Compound	Space group	Functional	Remark	Result
CaCo4B	P6/mmm	r2SCAN	-	net magnetic moment per formula unit 0.00 μB
monoclinic K2CuF2Br2	C2/m	HSE06	another spin order may be lower	net magnetic moment 1.00 μB/formula unit